Computed values

BaGePt4 [C2/m, #12]; DFT-r2SCAN; number of 5p electrons per barium atom in filled states: 6.0; DOS-weighted average of E − EF over occupied Ba 5p states: -12.88 eV; number of 5d electrons per platinum atom in filled states: 9.1; DOS-weighted average of E − EF over occupied Pt 5d states: -3.00 eV; number of 4s electrons per germanium atom in filled states: 1.5; DOS-weighted average of E − EF over occupied Ge 4s states: -8.99 eV
CCo3Ga [Pm-3m, #221], germanium replacing gallium (Ge_Ga), 1-in-7 replacement; DFT-PBEsol; mean density of states in a window of roughly ±0.4 eV centred on EF: 0.765 states/eV per atom
Cu2NiS4Si [Fmm2, #42], double counting: fixed, bands: r2scan, kelvin: 600; r2SCAN+DMFT at 600 K with a fixed double counting, paramagnetic; Eg (DMFT, paramagnetic): 0.0 eV; largest long-lived local moment along one axis in paramagnetic DMFT: 0.73 Bohr magnetons; largest equal-time local moment along one axis in DMFT: 1.09 Bohr magnetons
BaCu2GeS4 [I-42m, #121]; DFT-r2SCAN; number of 4p electrons per germanium atom in filled states: 2.2; number of 3p electrons per sulfur atom in filled states: 4.9; band center ε_3p − E_VBM of occupied S states: -3.77 eV
Fe2O13V4 [P2_1/c, #14]; DFT-HSE06; calculated direct gap Eg^dir: 3.62 eV
zinc-blende CSi, +1% biaxial (111) strain at constant perpendicular cell length; CAM-B3LYP; lowest zone-centre optic mode frequency (negative when imaginary): 797.5 cm⁻¹
Bi3Ca5F [I4/mcm, #140]; r2SCAN+rVV10; effective mass of electrons: 0.19 m_0
Mg4PdZn3 [P4/mmm, #123]; DFT-r2SCAN; reflectance at 450 nm: 79 %; reflectance at 550 nm: 84 %; reflectance at 633 nm: 84 %; reflectance at 650 nm: 84 %
BaMoO4 [I4_1/amd, #141], free holes; HSE06 + spin-orbit coupling; Seebeck coefficient S at T = 600 K and doping concentration 1e+18 cm⁻³: 848 μV K⁻¹; Seebeck coefficient S at T = 600 K and doping concentration 1e+19 cm⁻³: 649 μV K⁻¹; Seebeck coefficient S at T = 600 K and doping concentration 1e+20 cm⁻³: 451 μV K⁻¹; Seebeck coefficient S at T = 600 K and doping concentration 1e+21 cm⁻³: 254 μV K⁻¹
amorphous Sn45Zn21Ga20Zr14 oxide; r2SCAN+rVV10 (remark: a learned potential made the glass); optical dielectric constant: 4.19; εs: 15.4
rock-salt BiY(110) slab [Fm-3m, #225], BiY-terminated, with BiY beneath; r2SCAN+rVV10; WF: 3.93 eV
melt-quenched amorphous (HfO2)0.765(La2O3)0.185(Ta2O5)0.049; r2SCAN+rVV10 (remark: a learned potential made the glass); optical dielectric constant: 4.26; εs: 21.4
NiSiTa [Pnma, #62]; DFT-r2SCAN; bulk modulus B: 238 GPa
AuBr6Zr [P-1, #2]; rVV10; lowest zone-centre optic mode frequency (negative when imaginary): 35.33 cm⁻¹
As2Ca6NP [P2_1/c, #14]; r2SCAN+rVV10; N-site Vzz: 1.01 ×10²¹ V/m²; N quadrupolar asymmetry parameter ηQ: 0.96; modulus of the nitrogen nuclear quadrupole coupling e²Qq/h: 0.500 MHz; highest ν_NQR(N): 0.495 MHz
CaMg30MnO32 [P4/mmm]; r2SCAN+U; mean atomic volume: 9.5 Å3/atom
Gd2O12S3 [R-3c, #167]; DFT-r2SCAN; 300 K effective density of valence-band states NV: 1.1e+21 per cm³; VB1–VB2 splitting in the spin channel of the VBM: 0.00 eV; energy separation between the spin-up and spin-down valence-band maxima: 0.02 eV
Mg4SSe3(010) slab [Pmn2_1, #31], Mg2Se2-terminated, with Mg2SeS beneath, from the bulk band edges; DFT-HSE06; E_vac − E_CBM: 3.11 eV
Al2CO [I-42d, #122]; LAK; harmonic average of the effective mass of holes over crystal directions: 1.364 m_0
RbSn3 [P6_3/mmc, #194]; DFT-r2SCAN; net spin moment: 0.00 μB/atom
O7Rb6Si2 [P2_1/c, #14], free holes; HSE06 + spin-orbit coupling; peak τ-scaled power factor σS²/τ at 300 K: 5.4 ×10¹⁰ W/(m K² s)
Ag7Ca2Zn [P-4m2, #115]; DFT-r2SCAN; 3d-projected local density of states at the Fermi level per eV per calcium atom: 0.47; 4d-projected local density of states at the Fermi level per eV per silver atom: 0.039; 3d-projected local density of states at the Fermi level per eV per zinc atom: 0.006
C24H20N2O10Pb2 [P-1, #2]; r2SCAN + spin-orbit coupling; spin-orbit-induced spin splitting in the valence band: 0.00 meV; k-linear spin-splitting coefficient of the valence band: 0.00 eV Å; spin-splitting energy ΔE (CB): 0.00 meV; SOC-induced spin-splitting parameter α (conduction band): 0.00 eV Å
(C8H12N2)(C2H2O4) [P-1, #2]; r2SCAN+rVV10; electron density-of-states effective mass: 5.3 m_0; Nc at 300 K: 3.1e+20 per cm³; energy separation to the next conduction band: 0.60 eV; effective mass (holes): 4.7 m_0; density of states effective mass of holes: 6.4 m_0; 300 K effective density of valence-band states NV: 4.1e+20 per cm³